Computed values

BiCa₂Ba₂AsO (space group I4mm, no. 107), at 300 K / r²SCAN+rVV10 / lattice thermal conductivity within one 100 nm grain (a) 2.4 W/(m K) / lattice thermal conductivity within one 100 nm grain (b) 2.4 W/(m K) / lattice thermal conductivity within one 100 nm grain (c) 0.72 W/(m K)
Mg₂CuO₃ (space group C2/m, no. 12), at 300 K / r2SCAN / lattice thermal conductivity within one 100 nm grain (a) 9.3 W/(m K) / lattice thermal conductivity within one 100 nm grain (b) 10 W/(m K) / lattice thermal conductivity within one 100 nm grain (c) 9.8 W/(m K)
Ni₂CaO₄ (space group P2/c, no. 13), at 300 K / r²SCAN+U / lattice thermal conductivity within one 100 nm grain (a) 4.9 W/(m K) / lattice thermal conductivity within one 100 nm grain (b) 7.1 W/(m K) / lattice thermal conductivity within one 100 nm grain (c) 4.1 W/(m K)
Na2MgSiO4 (space group Pna21), at 300 K / r2SCAN / lattice thermal conductivity within one 100 nm grain (a) 1.3 W/(m K) / lattice thermal conductivity within one 100 nm grain (b) 1.4 W/(m K) / lattice thermal conductivity within one 100 nm grain (c) 2.0 W/(m K)
mullite-type Al₅O₉B, at 600 K / r2SCAN / lattice thermal conductivity within one 100 nm grain (a) 5.0 W/(m K) / lattice thermal conductivity within one 100 nm grain (b) 2.8 W/(m K) / lattice thermal conductivity within one 100 nm grain (c) 3.7 W/(m K)
Rb₂SiAs₂ (space group Ibam, no. 72), at 600 K / r²SCAN+rVV10 / lattice thermal conductivity within one 100 nm grain (a) 0.44 W/(m K) / lattice thermal conductivity within one 100 nm grain (b) 0.40 W/(m K) / lattice thermal conductivity within one 100 nm grain (c) 1.1 W/(m K)
ordered MgHf₀.₅Zr₀.₅N₂ (space group P2/m, no. 10), at 600 K / r2SCAN / lattice thermal conductivity within one 100 nm grain (a) 3.1 W/(m K) / lattice thermal conductivity within one 100 nm grain (b) 5.4 W/(m K) / lattice thermal conductivity within one 100 nm grain (c) 4.6 W/(m K)
MnTa2O6 (space group Pbcn), at 300 K / r²SCAN+U / lattice thermal conductivity within one 100 nm grain (a) 2.8 W/(m K) / lattice thermal conductivity within one 100 nm grain (b) 3.3 W/(m K) / lattice thermal conductivity within one 100 nm grain (c) 5.3 W/(m K)
RhLaTeO₆ (space group P3̄1c, no. 163), at 600 K / r2SCAN / lattice thermal conductivity within one 100 nm grain (a) 3.8 W/(m K) / lattice thermal conductivity within one 100 nm grain (b) 3.8 W/(m K) / lattice thermal conductivity within one 100 nm grain (c) 2.5 W/(m K)
RhAuF₆ (space group R3̄, no. 148), at 300 K / r2SCAN / lattice thermal conductivity within one 100 nm grain (a) 4.1 W/(m K) / lattice thermal conductivity within one 100 nm grain (b) 4.1 W/(m K) / lattice thermal conductivity within one 100 nm grain (c) 5.7 W/(m K)
Ba2La2CoTe2O12 (space group R-3), at 300 K / r²SCAN+U / lattice thermal conductivity within one 100 nm grain (a) 2.0 W/(m K) / lattice thermal conductivity within one 100 nm grain (b) 2.0 W/(m K) / lattice thermal conductivity within one 100 nm grain (c) 1.6 W/(m K)
Zn₂AgBO₄ (space group I4̄2m, no. 121), at 300 K / r2SCAN / lattice thermal conductivity within one 100 nm grain (a) 4.9 W/(m K) / lattice thermal conductivity within one 100 nm grain (b) 4.9 W/(m K) / lattice thermal conductivity within one 100 nm grain (c) 3.3 W/(m K)
Rb2CoO3 (space group Cmce), at 300 K / r²SCAN+U / lattice thermal conductivity within one 100 nm grain (a) 1.8 W/(m K) / lattice thermal conductivity within one 100 nm grain (b) 0.85 W/(m K) / lattice thermal conductivity within one 100 nm grain (c) 1.1 W/(m K)
Mg₂Ba₂B₂TeO₁₀ (space group Cmce, no. 64), at 300 K / r2SCAN / lattice thermal conductivity within one 100 nm grain (a) 3.5 W/(m K) / lattice thermal conductivity within one 100 nm grain (b) 2.4 W/(m K) / lattice thermal conductivity within one 100 nm grain (c) 2.0 W/(m K)
cotunnite-type strontium hydride, at 300 K / r2SCAN / lattice thermal conductivity within one 100 nm grain (a) 5.8 W/(m K) / lattice thermal conductivity within one 100 nm grain (b) 7.2 W/(m K) / lattice thermal conductivity within one 100 nm grain (c) 5.8 W/(m K)
TmVO3 (space group Pnma), at 300 K / r²SCAN+U / lattice thermal conductivity within one 100 nm grain (a) 4.0 W/(m K) / lattice thermal conductivity within one 100 nm grain (b) 3.9 W/(m K) / lattice thermal conductivity within one 100 nm grain (c) 3.9 W/(m K)
Ba2GeSe4 (space group Ama2), at 300 K / r²SCAN+rVV10 / lattice thermal conductivity within one 100 nm grain (a) 0.45 W/(m K) / lattice thermal conductivity within one 100 nm grain (b) 0.43 W/(m K) / lattice thermal conductivity within one 100 nm grain (c) 0.47 W/(m K)
aluminum monoselenide (space group P6̄m2, no. 187), at 300 K / r²SCAN+rVV10 / lattice thermal conductivity within one 100 nm grain (a) 16 W/(m K) / lattice thermal conductivity within one 100 nm grain (b) 16 W/(m K) / lattice thermal conductivity within one 100 nm grain (c) 0.86 W/(m K)
Mn₂SrP₂ (space group I4/mmm, no. 139), at 600 K / r2SCAN / lattice thermal conductivity within one 100 nm grain (a) 2.4 W/(m K) / lattice thermal conductivity within one 100 nm grain (b) 2.4 W/(m K) / lattice thermal conductivity within one 100 nm grain (c) 1.1 W/(m K)
CrInMnS₄ (space group Imma, no. 74), at 600 K / r2SCAN / lattice thermal conductivity within one 100 nm grain (a) 2.7 W/(m K) / lattice thermal conductivity within one 100 nm grain (b) 2.3 W/(m K) / lattice thermal conductivity within one 100 nm grain (c) 2.2 W/(m K)
PtPdS₂ (space group Pmmm, no. 47), at 600 K / r2SCAN / lattice thermal conductivity within one 100 nm grain (a) 12 W/(m K) / lattice thermal conductivity within one 100 nm grain (b) 17 W/(m K) / lattice thermal conductivity within one 100 nm grain (c) 11 W/(m K)
barium manganese tantalate (space group P3̄m1, no. 164), at 600 K / r²SCAN+U / lattice thermal conductivity within one 100 nm grain (a) 2.3 W/(m K) / lattice thermal conductivity within one 100 nm grain (b) 2.3 W/(m K) / lattice thermal conductivity within one 100 nm grain (c) 1.8 W/(m K)
arsenopyrite-type RuSbTe (space group P21/c), at 300 K / r2SCAN / lattice thermal conductivity within one 100 nm grain (a) 8.9 W/(m K) / lattice thermal conductivity within one 100 nm grain (b) 9.5 W/(m K) / lattice thermal conductivity within one 100 nm grain (c) 9.1 W/(m K)
InYBr₆ (space group C2, no. 5), at 300 K / r²SCAN+rVV10 / lattice thermal conductivity within one 100 nm grain (a) 0.81 W/(m K) / lattice thermal conductivity within one 100 nm grain (b) 0.78 W/(m K) / lattice thermal conductivity within one 100 nm grain (c) 0.40 W/(m K)